DFT results

With HSE06+SOC, we obtain for hole carriers in Hf2TlC in P6_3/mmc a 600 K Seebeck coefficient when doped to 1e+21 carriers per cubic centimeter of 9 μV K⁻¹.
Calculations on hole carriers in PrBi2O4I in P4/mmm with r2SCAN+SOC yield a 600 K Seebeck coefficient when doped to 1e+18 carriers per cubic centimeter of 691 μV K⁻¹, a 600 K Seebeck coefficient when doped to 1e+19 carriers per cubic centimeter of 493 μV K⁻¹, a 600 K Seebeck coefficient when doped to 1e+20 carriers per cubic centimeter of 296 μV K⁻¹ and a 600 K Seebeck coefficient when doped to 1e+21 carriers per cubic centimeter of 115 μV K⁻¹.
With r2SCAN+SOC, we obtain for electron carriers in NaAlP2O7 in P2_1/c a 600 K Seebeck coefficient when doped to 1e+18 carriers per cubic centimeter of -495 μV K⁻¹, a 600 K Seebeck coefficient when doped to 1e+19 carriers per cubic centimeter of -299 μV K⁻¹ and a 600 K Seebeck coefficient when doped to 1e+20 carriers per cubic centimeter of -124 μV K⁻¹.
With r2SCAN+SOC, we obtain for holes in Cu3PSe4 in I-42m (remark: The undoped crystal's own electrons and holes change the coefficient by 10 μV/K or more up to 10¹⁸ per cm³ at 300 K, up to 10¹⁹ at 600 K and up to 10²⁰ at 900 K, and the second set's often at heavier doping and lower temperature too. Those values, of which some even have their sign reversed, hang on the gap, and on giving electrons and holes the same relaxation time. r2SCAN usually makes a gap too narrow. HSE06 gives these bands a gap of 0.89 eV) a 600 K Seebeck coefficient when doped to 1e+18 carriers per cubic centimeter of -11 μV K⁻¹, a 600 K Seebeck coefficient when doped to 1e+19 carriers per cubic centimeter of 199 μV K⁻¹, a 600 K Seebeck coefficient when doped to 1e+20 carriers per cubic centimeter of 276 μV K⁻¹ and a 600 K Seebeck coefficient when doped to 1e+21 carriers per cubic centimeter of 126 μV K⁻¹.
With HSE06+SOC, we obtain for electron carriers in beta′-MoO3 a 600 K Seebeck coefficient when doped to 1e+18 carriers per cubic centimeter of -646 μV K⁻¹, a 600 K Seebeck coefficient when doped to 1e+19 carriers per cubic centimeter of -448 μV K⁻¹, a 600 K Seebeck coefficient when doped to 1e+20 carriers per cubic centimeter of -253 μV K⁻¹ and a 600 K Seebeck coefficient when doped to 1e+21 carriers per cubic centimeter of -80 μV K⁻¹.
Calculations on electron carriers in famatinite-type Cu3AsSe4 with r2SCAN+SOC (remark: The undoped crystal's own electrons and holes change the coefficient by 10 μV/K or more up to 10²¹ per cm³ at 300 K, up to 10²¹ at 600 K and up to 10²¹ at 900 K, and the second set's often at heavier doping and lower temperature too. Those values, of which some even have their sign reversed, hang on the overlap, and on giving electrons and holes the same relaxation time. r2SCAN can close a real gap. HSE06 gives these bands no gap) yield a 600 K Seebeck coefficient when doped to 1e+18 carriers per cubic centimeter of 35 μV K⁻¹, a 600 K Seebeck coefficient when doped to 1e+19 carriers per cubic centimeter of 35 μV K⁻¹, a 600 K Seebeck coefficient when doped to 1e+20 carriers per cubic centimeter of 34 μV K⁻¹ and a 600 K Seebeck coefficient when doped to 1e+21 carriers per cubic centimeter of 10 μV K⁻¹.
With r2SCAN+SOC, we obtain for electron carriers in La3CuSnS7 in P6_3 a 600 K Seebeck coefficient when doped to 1e+18 carriers per cubic centimeter of -683 μV K⁻¹, a 600 K Seebeck coefficient when doped to 1e+19 carriers per cubic centimeter of -485 μV K⁻¹, a 600 K Seebeck coefficient when doped to 1e+20 carriers per cubic centimeter of -289 μV K⁻¹ and a 600 K Seebeck coefficient when doped to 1e+21 carriers per cubic centimeter of -103 μV K⁻¹.
Calculations on hole carriers in Cd3TeO6 in R-3 with HSE06+SOC yield a 600 K Seebeck coefficient when doped to 1e+18 carriers per cubic centimeter of 818 μV K⁻¹, a 600 K Seebeck coefficient when doped to 1e+19 carriers per cubic centimeter of 619 μV K⁻¹, a 600 K Seebeck coefficient when doped to 1e+20 carriers per cubic centimeter of 421 μV K⁻¹ and a 600 K Seebeck coefficient when doped to 1e+21 carriers per cubic centimeter of 224 μV K⁻¹.
With HSE06+SOC, we obtain for electron carriers in In3HfF7 in Cm a 600 K Seebeck coefficient when doped to 1e+18 carriers per cubic centimeter of -603 μV K⁻¹, a 600 K Seebeck coefficient when doped to 1e+19 carriers per cubic centimeter of -405 μV K⁻¹, a 600 K Seebeck coefficient when doped to 1e+20 carriers per cubic centimeter of -211 μV K⁻¹ and a 600 K Seebeck coefficient when doped to 1e+21 carriers per cubic centimeter of -65 μV K⁻¹.
With r2SCAN+SOC, we obtain for hole carriers in Ca3Al3SbSi2O14 in P321 (remark: The holes are so heavy that they may hop rather than move in bands, which the calculation assumes) a 600 K Seebeck coefficient when doped to 1e+18 carriers per cubic centimeter of 827 μV K⁻¹, a 600 K Seebeck coefficient when doped to 1e+19 carriers per cubic centimeter of 628 μV K⁻¹, a 600 K Seebeck coefficient when doped to 1e+20 carriers per cubic centimeter of 430 μV K⁻¹ and a 600 K Seebeck coefficient when doped to 1e+21 carriers per cubic centimeter of 234 μV K⁻¹.
Calculations on hole carriers in ScInTe3 in Cmc2_1 with r2SCAN+SOC (remark: The undoped crystal's own electrons and holes change the coefficient by 10 μV/K or more up to 10¹⁸ per cm³ at 600 K and up to 10¹⁹ at 900 K, and the second set's often at heavier doping and lower temperature too. Those values hang on the gap, and on giving electrons and holes the same relaxation time. r2SCAN usually makes a gap too narrow. HSE06 gives these bands a gap of 0.86 eV) yield a 600 K Seebeck coefficient when doped to 1e+18 carriers per cubic centimeter of 332 μV K⁻¹, a 600 K Seebeck coefficient when doped to 1e+19 carriers per cubic centimeter of 290 μV K⁻¹, a 600 K Seebeck coefficient when doped to 1e+20 carriers per cubic centimeter of 141 μV K⁻¹ and a 600 K Seebeck coefficient when doped to 1e+21 carriers per cubic centimeter of 38 μV K⁻¹.
Calculations on electron carriers in chalcopyrite NaPN2 with HSE06+SOC yield a 600 K Seebeck coefficient when doped to 1e+18 carriers per cubic centimeter of -569 μV K⁻¹, a 600 K Seebeck coefficient when doped to 1e+19 carriers per cubic centimeter of -372 μV K⁻¹, a 600 K Seebeck coefficient when doped to 1e+20 carriers per cubic centimeter of -185 μV K⁻¹ and a 600 K Seebeck coefficient when doped to 1e+21 carriers per cubic centimeter of -61 μV K⁻¹.
Calculations on hole carriers in sibirskite (CaBO2(OH)) with HSE06+SOC yield a 600 K Seebeck coefficient when doped to 1e+18 carriers per cubic centimeter of 801 μV K⁻¹, a 600 K Seebeck coefficient when doped to 1e+19 carriers per cubic centimeter of 603 μV K⁻¹, a 600 K Seebeck coefficient when doped to 1e+20 carriers per cubic centimeter of 404 μV K⁻¹ and a 600 K Seebeck coefficient when doped to 1e+21 carriers per cubic centimeter of 207 μV K⁻¹.
Calculations on electron carriers in LuGaO3 in P6_3cm with HSE06+SOC yield a 600 K Seebeck coefficient when doped to 1e+18 carriers per cubic centimeter of -451 μV K⁻¹, a 600 K Seebeck coefficient when doped to 1e+19 carriers per cubic centimeter of -257 μV K⁻¹ and a 600 K Seebeck coefficient when doped to 1e+20 carriers per cubic centimeter of -99 μV K⁻¹.
With HSE06+SOC, we obtain for electrons in sulvanite-type Cu3TaS4 in P-43m a 600 K Seebeck coefficient when doped to 1e+18 carriers per cubic centimeter of -717 μV K⁻¹, a 600 K Seebeck coefficient when doped to 1e+19 carriers per cubic centimeter of -519 μV K⁻¹, a 600 K Seebeck coefficient when doped to 1e+20 carriers per cubic centimeter of -322 μV K⁻¹ and a 600 K Seebeck coefficient when doped to 1e+21 carriers per cubic centimeter of -133 μV K⁻¹.
With r2SCAN+SOC, we obtain for electrons in Ge3Sb2O9 in P63/m a 600 K Seebeck coefficient when doped to 1e+18 carriers per cubic centimeter of -667 μV K⁻¹, a 600 K Seebeck coefficient when doped to 1e+19 carriers per cubic centimeter of -468 μV K⁻¹, a 600 K Seebeck coefficient when doped to 1e+20 carriers per cubic centimeter of -272 μV K⁻¹ and a 600 K Seebeck coefficient when doped to 1e+21 carriers per cubic centimeter of -91 μV K⁻¹.
With HSE06+SOC, we obtain for hole carriers in TaO2 in I4_1/a (remark: The holes are so heavy that they may hop rather than move in bands, which the calculation assumes) a 600 K Seebeck coefficient when doped to 1e+18 carriers per cubic centimeter of 781 μV K⁻¹, a 600 K Seebeck coefficient when doped to 1e+19 carriers per cubic centimeter of 583 μV K⁻¹, a 600 K Seebeck coefficient when doped to 1e+20 carriers per cubic centimeter of 386 μV K⁻¹ and a 600 K Seebeck coefficient when doped to 1e+21 carriers per cubic centimeter of 204 μV K⁻¹.
Calculations on electron carriers in PtSeO3 in P2_1/m with HSE06+SOC yield a 600 K Seebeck coefficient when doped to 1e+18 carriers per cubic centimeter of -712 μV K⁻¹, a 600 K Seebeck coefficient when doped to 1e+19 carriers per cubic centimeter of -514 μV K⁻¹, a 600 K Seebeck coefficient when doped to 1e+20 carriers per cubic centimeter of -318 μV K⁻¹ and a 600 K Seebeck coefficient when doped to 1e+21 carriers per cubic centimeter of -141 μV K⁻¹.
Calculations on electron carriers in YAlGeO5 in Pbam with r2SCAN+SOC yield a 600 K Seebeck coefficient when doped to 1e+18 carriers per cubic centimeter of -496 μV K⁻¹, a 600 K Seebeck coefficient when doped to 1e+19 carriers per cubic centimeter of -301 μV K⁻¹ and a 600 K Seebeck coefficient when doped to 1e+20 carriers per cubic centimeter of -127 μV K⁻¹.
With HSE06+SOC, we obtain for hole carriers in CaB6 in Pm-3m a 600 K Seebeck coefficient when doped to 1e+18 carriers per cubic centimeter of 164 μV K⁻¹, a 600 K Seebeck coefficient when doped to 1e+19 carriers per cubic centimeter of 359 μV K⁻¹, a 600 K Seebeck coefficient when doped to 1e+20 carriers per cubic centimeter of 192 μV K⁻¹ and a 600 K Seebeck coefficient when doped to 1e+21 carriers per cubic centimeter of 69 μV K⁻¹.
Calculations on electron carriers in AgIn3P2Te2 in P-4m2 with r2SCAN+SOC (remark: The undoped crystal's own electrons and holes change the coefficient by 10 μV/K or more up to 10¹⁸ per cm³ at 600 K and up to 10¹⁹ at 900 K, and the second set's often at heavier doping and lower temperature too. Those values hang on the gap, and on giving electrons and holes the same relaxation time. r2SCAN usually makes a gap too narrow. HSE06 gives these bands a gap of 0.60 eV) yield a 600 K Seebeck coefficient when doped to 1e+18 carriers per cubic centimeter of -187 μV K⁻¹ and a 600 K Seebeck coefficient when doped to 1e+19 carriers per cubic centimeter of -100 μV K⁻¹.
With r2SCAN+SOC, we obtain for electron carriers in CuHg2BSe4 in I-4 (remark: The undoped crystal's own electrons and holes change the coefficient by 10 μV/K or more up to 10¹⁸ per cm³ at 300 K, up to 10¹⁸ at 600 K and up to 10¹⁹ at 900 K, and the second set's often at heavier doping and lower temperature too. Those values hang on the gap, and on giving electrons and holes the same relaxation time. r2SCAN usually makes a gap too narrow) a 600 K Seebeck coefficient when doped to 1e+18 carriers per cubic centimeter of -85 μV K⁻¹ and a 600 K Seebeck coefficient when doped to 1e+19 carriers per cubic centimeter of -96 μV K⁻¹.
With r2SCAN+SOC, we obtain for electron carriers in SnO in Cmce a 600 K Seebeck coefficient when doped to 1e+18 carriers per cubic centimeter of -575 μV K⁻¹, a 600 K Seebeck coefficient when doped to 1e+19 carriers per cubic centimeter of -378 μV K⁻¹, a 600 K Seebeck coefficient when doped to 1e+20 carriers per cubic centimeter of -191 μV K⁻¹ and a 600 K Seebeck coefficient when doped to 1e+21 carriers per cubic centimeter of -66 μV K⁻¹.
Calculations on hole carriers in monoclinic CsHSO4 with HSE06+SOC (remark: The holes are so heavy that they may hop rather than move in bands, which the calculation assumes) yield a 600 K Seebeck coefficient when doped to 1e+18 carriers per cubic centimeter of 841 μV K⁻¹, a 600 K Seebeck coefficient when doped to 1e+19 carriers per cubic centimeter of 643 μV K⁻¹, a 600 K Seebeck coefficient when doped to 1e+20 carriers per cubic centimeter of 444 μV K⁻¹ and a 600 K Seebeck coefficient when doped to 1e+21 carriers per cubic centimeter of 245 μV K⁻¹.